According to r²SCAN with spin–orbit coupling, holes in Zn2Ge2AsP3 (C2) has a maximum PF/τ at 300 K of 13 ×10¹⁰ W/(m K² s), a maximum PF/τ at 600 K of 40 ×10¹⁰ W/(m K² s) and a maximum PF/τ at 900 K of 73 ×10¹⁰ W/(m K² s).
At the r²SCAN with spin–orbit coupling level, holes in AuRhS2 (R-3m) (remark: The undoped crystal's own electrons and holes change the coefficient by 10 μV/K or more up to 10¹⁸ per cm³ at 600 K and up to 10¹⁹ at 900 K, and the second set's often at heavier doping and lower temperature too. Those values, of which some even have their sign reversed, hang on the gap, and on giving electrons and holes the same relaxation time. r2SCAN usually makes a gap too narrow. HSE06 gives these bands a gap of 1.53 eV) shows a maximum PF/τ at 300 K of 25 ×10¹⁰ W/(m K² s), a maximum PF/τ at 600 K of 54 ×10¹⁰ W/(m K² s) and a maximum PF/τ at 900 K of 87 ×10¹⁰ W/(m K² s).
According to r²SCAN with spin–orbit coupling, conduction electrons in YCu2ScO4 (P-3m1) has a maximum PF/τ at 300 K of 13 ×10¹⁰ W/(m K² s), a maximum PF/τ at 600 K of 26 ×10¹⁰ W/(m K² s) and a maximum PF/τ at 900 K of 34 ×10¹⁰ W/(m K² s).
At the r²SCAN with spin–orbit coupling level, free holes in ordered BeSn0.5Si0.5P2 (I-4) shows a (PF/τ)_max (300 K, abs(S) ≥ 100 μV/K) of 8.7 ×10¹⁰ W/(m K² s) and a (PF/τ)_max (600 K, abs(S) ≥ 100 μV/K) of 37 ×10¹⁰ W/(m K² s).
At the r²SCAN with spin–orbit coupling level, holes in RbSmS2 (R-3m) shows a maximum PF/τ at 300 K of 7.2 ×10¹⁰ W/(m K² s), a maximum PF/τ at 600 K of 22 ×10¹⁰ W/(m K² s) and a maximum PF/τ at 900 K of 42 ×10¹⁰ W/(m K² s).
At the HSE06 with spin–orbit coupling level, free holes in pyrochlore calcium pyrotantalate shows a maximum PF/τ at 300 K of 15 ×10¹⁰ W/(m K² s), a maximum PF/τ at 600 K of 24 ×10¹⁰ W/(m K² s) and a maximum PF/τ at 900 K of 25 ×10¹⁰ W/(m K² s).
According to HSE06 with spin–orbit coupling, free holes in TlYS2 (R-3m) has a maximum PF/τ at 300 K of 2.8 ×10¹⁰ W/(m K² s), a maximum PF/τ at 600 K of 7.6 ×10¹⁰ W/(m K² s) and a maximum PF/τ at 900 K of 14 ×10¹⁰ W/(m K² s).
At the r²SCAN with spin–orbit coupling level, free holes in half-Heusler DyNiBi (remark: The undoped crystal's own electrons and holes change the coefficient by 10 μV/K or more up to 10¹⁸ per cm³ at 300 K, up to 10¹⁹ at 600 K and up to 10²⁰ at 900 K, and the second set's often at heavier doping and lower temperature too. Those values, of which some even have their sign reversed, hang on the gap, and on giving electrons and holes the same relaxation time. In the DFT code and without spin-orbit coupling, HSE06 gives these bands a gap of 0.31 eV) shows a maximum PF/τ at 300 K of 6.0 ×10¹⁰ W/(m K² s), a maximum PF/τ at 600 K of 17 ×10¹⁰ W/(m K² s) and a maximum PF/τ at 900 K of 30 ×10¹⁰ W/(m K² s).
According to r²SCAN with spin–orbit coupling, electrons in chalcopyrite ZnSiAs2 (I-42d) has a maximum PF/τ at 300 K of 18 ×10¹⁰ W/(m K² s), a maximum PF/τ at 600 K of 62 ×10¹⁰ W/(m K² s) and a maximum PF/τ at 900 K of 110 ×10¹⁰ W/(m K² s).
According to HSE06, holes in TbPdAs (Pnma) has a maximum PF/τ at 300 K of 4.7 ×10¹⁰ W/(m K² s), a maximum PF/τ at 600 K of 6.2 ×10¹⁰ W/(m K² s) and a maximum PF/τ at 900 K of 8.0 ×10¹⁰ W/(m K² s).
At the HSE06 with spin–orbit coupling level, free holes in ordered Ba2AuAs0.5P0.5 (P2/m) shows a maximum PF/τ at 300 K of 9.6 ×10¹⁰ W/(m K² s), a maximum PF/τ at 600 K of 15 ×10¹⁰ W/(m K² s) and a maximum PF/τ at 900 K of 19 ×10¹⁰ W/(m K² s).
At the r²SCAN with spin–orbit coupling level, free holes in InSbTe3 (R3m) (remark: The undoped crystal's own electrons and holes change the coefficient by 10 μV/K or more up to 10¹⁹ per cm³ at 300 K, up to 10²⁰ at 600 K and up to 10²⁰ at 900 K, and the second set's often at heavier doping and lower temperature too. Those values, of which some even have their sign reversed, hang on the overlap, and on giving electrons and holes the same relaxation time. r2SCAN can close a real gap. HSE06 gives these bands a gap of 0.12 eV) shows a (PF/τ)_max (600 K, abs(S) ≥ 100 μV/K) of 26 ×10¹⁰ W/(m K² s).
According to r²SCAN with spin–orbit coupling, holes in BaWN3 (C2/m) (remark: The undoped crystal's own electrons and holes change the coefficient by 10 μV/K or more up to 10¹⁸ per cm³ at 900 K, and the second set's often at heavier doping and lower temperature too. Those values hang on the gap, and on giving electrons and holes the same relaxation time. r2SCAN usually makes a gap too narrow. HSE06 gives these bands a gap of 2.02 eV) has a maximum PF/τ at 300 K of 19 ×10¹⁰ W/(m K² s), a maximum PF/τ at 600 K of 31 ×10¹⁰ W/(m K² s) and a maximum PF/τ at 900 K of 34 ×10¹⁰ W/(m K² s).
According to HSE06 with spin–orbit coupling, free holes in ordered Ba1.5Ca0.5SnO3 (P-3m1) has a maximum PF/τ at 300 K of 3.6 ×10¹⁰ W/(m K² s), a maximum PF/τ at 600 K of 9.2 ×10¹⁰ W/(m K² s) and a maximum PF/τ at 900 K of 14 ×10¹⁰ W/(m K² s).
According to HSE06 with spin–orbit coupling, free holes in SrTeSe2 (Pm) has a (PF/τ)_max (300 K, abs(S) ≥ 100 μV/K) of 4.5 ×10¹⁰ W/(m K² s).
At the r²SCAN with spin–orbit coupling level, conduction electrons in zircon (ZrSiO4) shows a maximum PF/τ at 300 K of 31 ×10¹⁰ W/(m K² s), a maximum PF/τ at 600 K of 46 ×10¹⁰ W/(m K² s) and a maximum PF/τ at 900 K of 49 ×10¹⁰ W/(m K² s).
According to r²SCAN with spin–orbit coupling, free holes in Cs2PdH4 (P42/mnm) (remark: The holes are so heavy that they may hop rather than move in bands, which the calculation assumes) has a maximum PF/τ at 300 K of 9.1 ×10¹⁰ W/(m K² s), a maximum PF/τ at 600 K of 8.1 ×10¹⁰ W/(m K² s) and a maximum PF/τ at 900 K of 6.7 ×10¹⁰ W/(m K² s).
At the HSE06 with spin–orbit coupling level, free holes in Ag2HgSnSeS3 (Cm) shows a (PF/τ)_max (300 K, abs(S) ≥ 100 μV/K) of 9.6 ×10¹⁰ W/(m K² s).
According to r²SCAN with spin–orbit coupling, free holes in RbLi2(BH4)3 (P6222) has a maximum PF/τ at 300 K of 4.8 ×10¹⁰ W/(m K² s), a maximum PF/τ at 600 K of 10 ×10¹⁰ W/(m K² s) and a maximum PF/τ at 900 K of 14 ×10¹⁰ W/(m K² s).
According to r²SCAN with spin–orbit coupling, conduction electrons in CuAlTeS (I212121) has a (PF/τ)_max (600 K, abs(S) ≥ 100 μV/K) of 5.5 ×10¹⁰ W/(m K² s) and a (PF/τ)_max (900 K, abs(S) ≥ 100 μV/K) of 11 ×10¹⁰ W/(m K² s).
According to HSE06 with spin–orbit coupling, conduction electrons in BiCuSF2 (Cmcm) has a (PF/τ)_max (300 K, abs(S) ≥ 100 μV/K) of 3.9 ×10¹⁰ W/(m K² s) and a (PF/τ)_max (600 K, abs(S) ≥ 100 μV/K) of 15 ×10¹⁰ W/(m K² s).
According to r²SCAN with spin–orbit coupling, free holes in GaOF (P41212) has a maximum PF/τ at 300 K of 8.4 ×10¹⁰ W/(m K² s), a maximum PF/τ at 600 K of 18 ×10¹⁰ W/(m K² s) and a maximum PF/τ at 900 K of 20 ×10¹⁰ W/(m K² s).
At the r²SCAN with spin–orbit coupling level, conduction electrons in tantalum arsenide (I41md) (remark: The undoped crystal's own electrons and holes change the coefficient by 10 μV/K or more up to 10²⁰ per cm³ at 300 K, up to 10²⁰ at 600 K and up to 10²¹ at 900 K, and the second set's often at heavier doping and lower temperature too. Those values, of which some even have their sign reversed, hang on the overlap, and on giving electrons and holes the same relaxation time. r2SCAN can close a real gap. HSE06 gives these bands no gap) shows a (PF/τ)_max (300 K, abs(S) ≥ 100 μV/K) of 42 ×10¹⁰ W/(m K² s).
According to HSE06 with spin–orbit coupling, free holes in AgSeF5 (Cc) (remark: The holes are so heavy that they may hop rather than move in bands, which the calculation assumes) has a maximum PF/τ at 300 K of 7.5 ×10¹⁰ W/(m K² s).